DFT results

CrTe₅ (space group P2/m) by r2SCAN+rVV10 -> conventional cell volume 175.2 Å³, number of formula units Z 1
WCo2Al (space group P4/mmm) by DFT-LDA -> unit-cell volume (Z = 1) 46.45 Å³
GeInKTe₄ (space group I222) by r2SCAN+rVV10 -> cell volume (Z = 2) 514.2 Å³
As₃Ga₃In₂N₂ (space group Imm2) by GGA-PBE -> unit cell volume (20 atoms) 404.6 Å³, volume per atom 20.23 Å³
germanium monotelluride (GeTe) (space group P3m1) by r2SCAN+rVV10 -> cell volume 61.78 Å³, number of atoms in the cell 2
ordered Na₁.₇₅Li₀.₂₅O (space group Imm2) by r²SCAN -> conventional cell volume (24 atoms) 368.1 Å³
B2 AuY (space group Pm3̄m) by r²SCAN -> unit-cell volume (2 atoms) 46.18 Å³, volume per atom 23.09 Å³
MgIrNiIn (space group F-43m) by rSCAN -> unit cell volume 243.0 Å³, number of formula units Z 4
Mn₃Ta (space group P3m1) by GGA-PBEsol -> unit cell volume 147.6 Å³, number of formula units Z 3, volume per atom 12.30 Å³
GeN₂Zr₃ (space group P6₃/mmc) by r²SCAN -> unit-cell volume (12 atoms) 174.1 Å³
MnIr4Ga6Ge2 (space group I4122) by r²SCAN -> unit cell volume 797.2 Å³, number of atoms in the cell 52
In₂Pt₃Sb (space group C2/c) by r2SCAN+rVV10 -> volume of the unit cell (Z = 4) 483.6 Å³
LaN₅Si₃ (space group P2₁2₁2₁) by r²SCAN -> volume of the unit cell 427.3 Å³, number of atoms in the cell 36, volume per atom 11.87 Å³
Ta10VMo (space group C2/m) by r²SCAN -> volume of the conventional unit cell 419.1 Å³, number of formula units Z 2
ZnLaRu2Ge2 (space group P4mm) by rev-vdW-DF2 -> cell volume V (6 atoms) 116.2 Å³
SSb (space group P3̄m1) by r2SCAN+rVV10 -> unit cell volume 307.8 Å³, number of formula units Z 6, volume per atom 25.65 Å³